DFT results

MgZrAgSn in Pmmm by r²SCAN → average Bader volume of Mg 6.7 Å3, average Bader volume of Zr 18.1 Å3, average Bader volume of Ag 26.6 Å3, average Bader volume of Sn 30.4 Å3
lanthanum rhodium tin antimonide LaRh$_2$SnSb in No. 129 by r²SCAN → average Bader volume of La 22.3 Å3, average Bader volume of Rh 21.5 Å3, average Bader volume of Sn 20.6 Å3, average Bader volume of Sb 22.5 Å3
Y$_2$Fe intermetallic in No. 12 by r²SCAN → average Bader volume of Y 23.6 Å3, average Bader volume of Fe 30.7 Å3
V2MoRh in P4/mmm by r²SCAN → average Bader volume of V 10.2 Å3, average Bader volume of Mo 16.9 Å3, average Bader volume of Rh 18.6 Å3
manganese silicide Mn$_8$Si in No. 42 by r²SCAN → average Bader volume of Mn 13.1 Å3, average Bader volume of Si 16.8 Å3
AgGa$_7$Al$_3$ intermetallic in No. 156 by r²SCAN → average Bader volume of Ag 21.2 Å3, average Bader volume of Ga 19.8 Å3, average Bader volume of Al 12.4 Å3
MgIn$_3$ intermetallic in No. 221 by r²SCAN → average Bader volume of Mg 8.5 Å3, average Bader volume of In 29.6 Å3
K$_2$S$_2$O$_6$ in No. 150 by r²SCAN → average Bader volume of K 20.1 Å3, average Bader volume of S 5.7 Å3, average Bader volume of O 18.6 Å3